Computed values

HSE06 hybrid DFT predicts that an Al monovacancy neighboring Mg on the Al site in rhombohedral lanthanum aluminate (remark: the host may rearrange around Mg_Al–v_Al(0); a level of Mg_Al–v_Al may be missing) has a net spin moment (charge 0) of 0 μB.
MACE-MPA-0 (machine-learned potential) predicts that MgLaPt in P4/nmm has an elastic constant C44 of 30.01 GPa, a Poisson's ratio (Hill average) of 0.349, a longitudinal speed of sound in a polycrystal of 3.204 km/s, a transverse speed of sound in a polycrystal of 1.542 km/s and an elastic Debye temperature of 179.8 K.
G₀W₀@r²SCAN gives CaV3O5 in Cmcm, #63 (start: r²SCAN) a splitting of the conduction edge between the spins by G0W0 from r2SCAN of 0.00 eV and a splitting of the valence edge between the spins by G0W0 from r2SCAN of 0.00 eV.
G₀W₀@r²SCAN gives Mg2ZnTe3 in Cc a calculated band gap by G0W0 of 3.47 eV.
r²SCAN+rVV10 with HSE06 band edges predicts that a SrSb2O6(10-12) [P-31m]/ZnGa2S4(100) [I-4] junction has a valence offset (film less substrate) of -2.36 eV and a conduction offset (film less substrate) of -1.08 eV.
r²SCAN+U predicts that Sr8Co4Fe4O23 in Imm2, #44 has a density of 5.58 g/cm³.
r2SCAN meta-GGA gives YCoC in P4_2/mmc, #131 an energy of formation of -0.37 eV per atom.
r²SCAN+rVV10 predicts that Fr2PSe5 in P-1 has a calculated least direct gap of 1.88 eV, a calculated band gap with spin-orbit coupling of 1.70 eV and a calculated least direct gap with spin-orbit coupling of 1.84 eV.
r2SCAN meta-GGA predicts that FeB-type HfSi in Pnma has an energy of formation of -0.86 eV per atom. As measured, it has a formation enthalpy of -142 kJ/mol, or -0.737 eV/atom (298 K).
optB88-vdW gives Rb2AuAgTe2 in C2/m a volume of 40.4 Å³ per atom.
GFN1-xTB (tight binding) gives BeAg2IBr3 in Cm, #8 a longitudinal speed of sound in a polycrystal of 2.414 km/s, a transverse speed of sound in a polycrystal of 1.081 km/s and an elastic Debye temperature of 114.3 K.
DFT (PBEsol) gives the HfCo6Ga5(010) surface in Cmmm, #65 (t_film = 6.1 Å) a work function of 4.96 eV.
DFT (PBEsol) predicts that the (103) surface of ThOs2Ge2 in I4/mmm has a work function of 4.46 eV.
r2SCAN meta-GGA predicts that tetragonal copper cadmium germanium selenide has a density of 5.65 g/cm³, an energy above competing phases of 3 meV/atom and a cohesive energy of 3.27 eV/atom. In the lab, Cu2CdGeSe4 (I-42m) shows a density of 5.707 g/cm³ (stannite, 300 K, X-ray).
Boltzmann equation in r²SCAN, with Ba's mass set to 300 predicts that Ba3Ir2O9 in R-3c, #167 (temperature: 300, mass of: Ba, mass: 300.0) (remark: without scattering by spins) has a mean lattice thermal conductivity at 300 K by the Boltzmann equation in r2SCAN, with one element's mass changed of 1.56 W/(m K), a lattice thermal conductivity in its best direction at 300 K by the Boltzmann equation in r2SCAN, with one element's mass changed of 1.61 W/(m K), a lattice thermal conductivity in its worst direction at 300 K by the Boltzmann equation in r2SCAN, with one element's mass changed of 1.46 W/(m K), a ratio of the best direction's lattice thermal conductivity to the worst's at 300 K by the Boltzmann equation in r2SCAN, with one element's mass changed of 1.10, a mean lattice thermal conductivity with one isotope of each element at 300 K by the Boltzmann equation in r2SCAN, with one element's mass changed of 1.57 W/(m K) and a lattice thermal conductivity along a at 300 K by the Boltzmann equation in r2SCAN, with one element's mass changed of 1.61 W/(m K).
HSE06 + SOC predicts that holes in Ca3Zr2O7 in Cmcm has a Seebeck coefficient at 600 K (doping 1e+18 per cm³) of 757 μV/K, a Seebeck coefficient at 600 K (doping 1e+19 per cm³) of 559 μV/K, a Seebeck coefficient at 600 K (doping 1e+20 per cm³) of 365 μV/K and a Seebeck coefficient at 600 K (doping 1e+21 per cm³) of 192 μV/K.
r2SCAN meta-GGA gives SrAg2ScF8 in P-1, #2 a bulk modulus of 49 GPa.
MACE-MPA-0 (machine-learned potential) predicts that Pt5Cu in Cmmm, #65 has a lowest optical phonon at the zone centre (negative if imaginary) of 86.51 cm⁻¹.
r2SCAN meta-GGA gives Ba2Ni4Ga3Si in P-4m2, #115 an electrons per atom (filled shells, Ba 5p) of 5.9, a band centre from the Fermi level (filled shells, Ba 5p) of -13.32 eV, an electrons per atom (filled shells, Ni 3d) of 8.9, a band centre from the Fermi level (filled shells, Ni 3d) of -1.76 eV, an electrons per atom (filled shells, Ga 4s) of 1.5 and a band centre from the Fermi level (filled shells, Ga 4s) of -6.33 eV.
r²SCAN with HSE06 band edges gives Tm on the Ba site in barium aluminum niobate in Fm-3m, #225 (remark: further charges may be stable) a zero phonon line (hole capture at charge 0) of 3.81 eV, a relaxation energy (hole capture at charge 0) of 0.94 eV, a mean phonon energy (hole capture at charge 0) of 78 meV, a lower bound on the Huang Rhys factor (hole capture at charge 0) of 12.1, a classical barrier to nonradiative capture (hole capture at charge 0) of 2.20 eV and an emission peak if radiative (hole capture at charge 0) of 2.87 eV.
r²SCAN with HSE06 band edges gives F vacancy in BaZn(CO3)F2 in P63/m (in the growth that favours it most) (remark: further charges may be stable) a formation energy with Fermi level in mid gap of 0.73 eV.
r2SCAN meta-GGA gives Si3C in P-4m2, #115 a net moment of 0.00 μB per atom.
r2SCAN meta-GGA gives BaC8 in Fddd, #70 a shear modulus of 90.5 GPa, a Young's modulus of 224 GPa, a Poisson ratio of 0.24, a density of 3.50 g/cm³, a hydrostatic bulk modulus of 99.4 GPa and a universal anisotropy index of 24.
HSE06 hybrid DFT predicts that lead metaniobate in P-31c, #163 has a calculated least direct gap of 4.12 eV.
r2SCAN meta-GGA gives Mn2Si in Pnma a states at the Fermi level per eV per atom of its element (Mn 3d) of 0.55 and a states at the Fermi level per eV per atom of its element (Si 3p) of 0.10.
optB88-vdW predicts that Ruddlesden-Popper barium orthostannate (applied [001]–[100] shear of +4.5%) has a lowest optical phonon at the zone centre (negative if imaginary) of 88.85 cm⁻¹.
r2SCAN meta-GGA predicts that TaMnFeGa in F-43m, #216 has an electrons per atom (filled shells, Ga 4s) of 1.2, a band centre from the Fermi level (filled shells, Ga 4s) of -7.81 eV, an electrons per atom (filled shells, Ga 4p) of 2.8 and a band centre from the Fermi level (filled shells, Ga 4p) of -3.62 eV.
r2SCAN meta-GGA gives zinc ultraphosphate in P-1, #2 an electron mass (at 15° from [011]) of 0.54 m_e and an electron mass (across that direction) of 0.53 m_e.
r²SCAN+U predicts that barium cobalt tantalate in P-3m1, #164 has an energy of formation of -3.15 eV per atom.
r2SCAN meta-GGA predicts that Sr5Ir2Zn5 in C2/m, #12 has an absorption of a small sphere in water (400 to 700 nm) of 23 μm²/μm³ and an absorption of a small sphere in water (700 to 1350 nm) of 8.8 μm²/μm³.
r²SCAN+rVV10 gives C14H11ClF3N in P-1, #2 a hole mass (at 10° from the normal to the ac plane) of 6.6 m_e and a hole mass (at 10° from a) of 22 m_e.
r²SCAN+rVV10 gives the ZrSnSe4(01-14) surface in P-3m1, #164 a surface energy of 0.45 J/m².